Calculated properties

tetragonal NiCoMnF₆ (space group P4₂nm, No. 102) / r²SCAN+U / B/G ratio 3.20 / speed of sound (longitudinal) 5.98 km/s / transverse sound velocity 2.81 km/s / average sound velocity 3.16 km/s / θ_Debye 411 K / minimum lattice thermal conductivity 1.2 W/mK
glassy 65.7Ga₂O₃–19.4Al₂O₃–14.8ZnO (mol%) / r²SCAN with HSE06's shift (remark: a learned potential made the glass) / refractive index at 633 nm 1.850
orthorhombic RbCu₂VS₄ (space group Ama2, No. 40), v_V, growth conditions most conducive to defect formation / r²SCAN with HSE06 band edges / defect formation energy of the +2 charge state for EF at the valence band edge 0.43 eV / defect formation energy of the +1 charge state for EF at the valence band edge 0.60 eV / defect formation energy of the 0 charge state for EF at the valence band edge 1.20 eV / defect formation energy of the -1 charge state for EF at the valence band edge 2.72 eV / defect formation energy of the -3 charge state for EF at the valence band edge 6.96 eV / defect formation energy of the -4 charge state for EF at the valence band edge 10.05 eV
orthorhombic Y₂ZrN₂S₂ (space group Pnma, No. 62) / r²SCAN+rVV10 / V/N 18.7 Å³/atom
rhombohedral Na₂AgTlF₆ (space group R3, No. 146), P = 7.5 GPa / GLLB-SC (remark: doubtful: the result may have an error that comes from the set-up or the analysis) / effective mass of electrons 0.65 mₑ
Zn2Mo3O8 (space group P63mc), Mo 3d5/2 core level / DFT-HSE06 / core-level-to-VBM binding energy difference 227.87 eV
orthorhombic CsAuNpS₃ (space group Cmcm, No. 63) / r²SCAN+rVV10 / hole eff. mass (a direction) 1.2 mₑ / hole effective mass along c 1.7 mₑ / hole effective mass along the b axis 17 mₑ
orthorhombic HfCuB (space group Cmcm, No. 63) / DFT-r2SCAN / EFG Vzz (Hf) -6.96 ×10²¹ V/m² / Hf-site field-gradient asymmetry parameter 0.41 / abs(CQ) for Hf 567 MHz / highest-frequency Hf NQR line 119 MHz / EFG Vzz (Cu) -1.38 ×10²¹ V/m² / Cu-site field-gradient asymmetry parameter 0.86
ZrN on Si(110) / DFT-r2SCAN / interfacial energy 1.65 J/m2
orthorhombic Ca₃Pd₂In₂ (space group Pbcm, No. 57) / DFT-r2SCAN / nearest-neighbour Pd–In distance 2.72 Å / nearest-neighbour Ca–Pd distance 3.02 Å / nearest-neighbour Ca–In distance 3.20 Å
Ga8TeSe7 (space group P3m1), -1.5% uniaxial strain along [11-20] / PET-MAD-S 1.6+D3(BJ) (machine-learned potential) / V/N 24.9 Å³/atom
tetragonal FeRh₆Pd (space group P4/mmm, No. 123) / DFT-r2SCAN / bare plasma frequency ωpl 4.80 eV / Fermi-surface rms average of vF 3.02 ×10⁵ m/s / resistivity–mean free path product (ρλ) 7.39 ×10⁻¹⁶ Ω m² / lowest free-carrier plasma energy 3.77 eV / maximum plasma frequency 5.23 eV / ρ × λ (best axis) 6.42 ×10⁻¹⁶ Ω m²
tetragonal MgMnO₂ (space group P4/mmm, No. 123) / OFR2 (remark: not the ground state; doubtful: it includes the strain energy of another functional's geometry) / formation energy from the elements -2.06 eV/atom
orthorhombic Sr₂CuAsP (space group Pmmn, No. 59) / r²SCAN+rVV10 / nearest-neighbour Cu–P distance 2.28 Å / nearest-neighbour Cu–As distance 2.35 Å / nearest-neighbour Sr–P distance 3.17 Å
SrO3 (space group Aea2), +1.5% shear strain between [100] and [010] / WC / energy relative to the unstrained structure 0.321 meV/atom / σ_shear 0.476 GPa
tetragonal CaRu₂C₂ (space group I4/mmm, No. 139) / DFT-r2SCAN / wavelength of the reflectance dip 670 nm / R at the reflectance dip 33 %
RbCe2Cl6 (space group C2/c) / r²SCAN+U shifted to the HSE06 gap / calculated onset energy in excess of the band gap Eg 0.22 eV / photon energy at which the direct absorption coefficient reaches 10 μm⁻¹ 1.16 eV / direct-transition absorption coefficient α(589 nm) 3.3 per μm / ideal PCE at 0.5 μm absorber thickness (direct transitions only) 23.6 %
monoclinic AgInO(SeO₄) (space group C2/c, No. 15) / r²SCAN shifted to the HSE06 gap / calculated onset energy in excess of the band gap Eg 0.61 eV / photon energy at which the direct absorption coefficient reaches 10 μm⁻¹ 4.72 eV / direct-transition absorption coefficient α(589 nm) 0.00 per μm / ideal PCE at 0.5 μm absorber thickness (direct transitions only) 6.4 %
Ca₃Zn₃Te₂O₁₂ garnet / DFT-r2SCAN / one-dimensional rms displacement of Ca atoms at 298 K 0.080 Å / one-dimensional rms displacement of Zn atoms at 298 K 0.077 Å / one-dimensional rms displacement of Te atoms at 298 K 0.057 Å / one-dimensional rms displacement of O atoms at 298 K 0.080 Å
In2Se (space group C2/m) / r²SCAN+rVV10 / C44 29.4 GPa / C55 20.6 GPa / C66 9.6 GPa / C15 -14.6 GPa / C25 18.0 GPa / C35 5.3 GPa
trigonal LaMgCuP₂ (space group P3m1, No. 156) / DFT-r2SCAN (remark: without LO-TO splitting) / highest Γ-point phonon frequency 375 cm^-1
tetragonal lithium orthoniobate (Li₃NbO₄) (space group I4̄2m, No. 121) / r²SCAN-L / calculated band-gap energy 5.38 eV
cubic MgIn₃N₄ (111) (space group P4̄3m, No. 215) / DFT-r2SCAN / surface energy γ 1.55 J/m2
γ-Li₃PO₄(100)/layered LiNbO₂(0001) / r²SCAN+rVV10 / separation work 1.26 J/m2 / minimum atom–atom distance between film and substrate 1.80 Å / interface dipole potential step ΔV 1.20 eV